Computed values

| Formula | Symmetry | Method | Remark | Result |
|---|---|---|---|---|
| LuN2 | Fm-3m | r²SCAN | doubtful: the cell is unstable against strain in DFT | C11 -60.24 GPa; C12 257.1 GPa; C44 44.17 GPa |
| tetragonal Cd3SnSe4 | I-42m | PET-OMAD-S (machine-learned potential) | doubtful: the cell is unstable against strain in DFT | C11 55.59 GPa; C12 46.98 GPa; C13 45.99 GPa; C33 55.83 GPa; C44 -7.72 GPa |
| rhombohedral SbGaO3 | R3m | MACE-MPA-0 (machine-learned potential) | - | C11 185.5 GPa; C12 93.30 GPa; C13 11.00 GPa; C33 130.9 GPa; C44 2.22 GPa |
| tetragonal Pd2MgCu3 | P4/mmm | GGA-PBEsol | doubtful: the cell is unstable against strain in DFT | C11 119.1 GPa; C12 147.8 GPa; C13 114.6 GPa; C33 167.8 GPa; C44 82.21 GPa |
| cubic LiLaNiSi | F-43m | GGA-PBEsol | doubtful: the cell is unstable against strain in DFT | C11 170.7 GPa; C12 51.08 GPa; C44 -18.57 GPa |
| tetragonal CdMnSi | P4/nmm | SevenNet-0 (machine-learned potential) | not the ground state; doubtful: it relaxed to a cell whose proportions differ from the given one's by over 8% | C11 102.4 GPa; C12 33.23 GPa; C13 50.72 GPa; C33 140.6 GPa; C44 -72.48 GPa |
| LaNi3Si2 | P63/mmc | SevenNet-l3i5 (machine-learned potential) | - | C11 167.6 GPa; C12 173.9 GPa; C13 83.88 GPa; C33 157.9 GPa; C44 30.40 GPa |
| tetragonal Mn2PtNi3 | P4/mmm | PET-OMat-S (machine-learned potential) | - | C11 176.6 GPa; C12 218.1 GPa; C13 176.1 GPa; C33 203.9 GPa; C44 100.4 GPa; Γ-point frequency of the computational cell's topmost phonon branch 244.1 cm-1 |